Simulation summary

At the optB88-vdW level, hexagonal Ni2P shows a total magnetic moment per formula unit of 0.00 μB.

According to DFT (PBE), TiVTe (#216) has a total magnetic moment per formula unit of 3.0 μB.

According to rVV10, VMoI6 (P-31m) (remark: another spin order may be lower) has a total magnetic moment per formula unit of 4.14 μB.

According to r2SCAN+rVV10, Ba6AsS4 (#63) has a total magnetic moment per formula unit of 0.94 μB.

At the r2SCAN+U level, Li4MnTaO6 (#5) shows a total magnetic moment per formula unit of 4.00 μB.

According to PBE+U, Eu3CdNb2O9 (#164) (remark: another spin order may be lower) has a total magnetic moment per formula unit of 21.0 μB.

At the r2SCAN meta-GGA level, LaBeSi (#109) shows a total magnetic moment per formula unit of 0.68 μB.

At the r2SCAN meta-GGA level, LuMnGe (#62) shows a total magnetic moment per formula unit of 0.00 μB.